Simulation summary

Y3Pt4Ga2 (C2/m, no. 12) by r²SCAN -> N(EF) including spin-orbit coupling 0.62 per eV per atom
Sr3Ni6Sb4As2 (Immm) by r²SCAN -> N(EF) including spin-orbit coupling 0.51 per eV per atom
CaPu2I6 (C2/m, no. 12) by r2SCAN+rVV10 -> N(EF) including spin-orbit coupling 0.56 per eV per atom
Ag3NpCl8 (R-3m) by r2SCAN+rVV10 -> N(EF) including spin-orbit coupling 0.67 per eV per atom
PuI2 (P63mc) by r2SCAN+rVV10 -> N(EF) including spin-orbit coupling 0.55 per eV per atom
TiPd8Sb2 (Immm) by r²SCAN -> N(EF) including spin-orbit coupling 0.30 per eV per atom
BaPt2In3 (C2/m) by r²SCAN -> N(EF) including spin-orbit coupling 0.40 per eV per atom
Sr3Rh4Bi4 (I-43m) by r2SCAN+rVV10 -> N(EF) including spin-orbit coupling 0.57 per eV per atom
CrRhSnO6 (P42nm, no. 102) by r2SCAN+U -> N(EF) including spin-orbit coupling 0.06 per eV per atom
YPt2Ga2 (I4/mmm, no. 139) by r²SCAN -> N(EF) including spin-orbit coupling 0.51 per eV per atom
CrTa6C3S6 (C2/m, no. 12) by r²SCAN -> N(EF) including spin-orbit coupling 0.25 per eV per atom, cohesive energy Ec including the spin-orbit interaction 6.60 eV per atom
BaPdNpS3 (P21/m) by r²SCAN -> N(EF) including spin-orbit coupling 0.40 per eV per atom
K4Pa3ZrTe8 (R-3m, no. 166) by r2SCAN+rVV10 -> N(EF) including spin-orbit coupling 0.57 per eV per atom
Ca2Au3Ga6 (P-62m, no. 189) by r²SCAN -> N(EF) including spin-orbit coupling 0.33 per eV per atom
CaTeS2Br (P21/m, no. 11) by r2SCAN+rVV10 -> N(EF) including spin-orbit coupling 0.08 per eV per atom
Sr2Ir3PdSb4 (P-4m2) by r²SCAN -> N(EF) including spin-orbit coupling 0.47 per eV per atom
LaAgAu2 (Fm-3m, no. 225) by r²SCAN -> N(EF) including spin-orbit coupling 0.36 per eV per atom
CsPtNpS3 (Cmcm) by r2SCAN+rVV10 -> N(EF) including spin-orbit coupling 0.38 per eV per atom
TiNb2Ir9 (P4/mmm) by r²SCAN -> N(EF) including spin-orbit coupling 0.43 per eV per atom, cohesive energy Ec including the spin-orbit interaction 6.95 eV per atom
Nb4GaC2Sb (P-6m2, no. 187) by r²SCAN -> N(EF) including spin-orbit coupling 0.34 per eV per atom
Pd6PtCu (P4/mmm, no. 123) by r²SCAN -> N(EF) including spin-orbit coupling 1.32 per eV per atom
Ca2AuZn4Ga3 (P-4m2) by r²SCAN -> N(EF) including spin-orbit coupling 0.39 per eV per atom
PdCu12Au3 (P4/mmm, no. 123) by r²SCAN -> N(EF) including spin-orbit coupling 0.23 per eV per atom
ScHfAg2Sn2 (P3m1, no. 156) by r²SCAN -> N(EF) including spin-orbit coupling 0.38 per eV per atom
VCuSn2 (P4/nmm, no. 129) by r²SCAN -> N(EF) including spin-orbit coupling 0.47 per eV per atom
Ca4In5Sn2 (P2/m, no. 10) by r²SCAN -> N(EF) including spin-orbit coupling 0.50 per eV per atom
LaHfSn (P4/nmm, no. 129) by r²SCAN -> N(EF) including spin-orbit coupling 0.51 per eV per atom
Sc6Ge2TeS3 (C2/m, no. 12) by r²SCAN -> N(EF) including spin-orbit coupling 0.30 per eV per atom
Hf4GaSiC2 (P-6m2, no. 187) by r²SCAN -> N(EF) including spin-orbit coupling 0.32 per eV per atom
Ce4Pa3UN8 (R-3m, no. 166) by r²SCAN -> N(EF) including spin-orbit coupling 0.69 per eV per atom
ZnCrSnS4 (Imma, no. 74) by r²SCAN -> N(EF) including spin-orbit coupling 0.39 per eV per atom
Ta2Co21B6 (Fm-3m) by r²SCAN -> N(EF) including spin-orbit coupling 0.72 per eV per atom, cohesive energy Ec including the spin-orbit interaction 5.36 eV per atom